BeScSi (P-6m2) by linear response in LDA → max. Stoner factor 0.31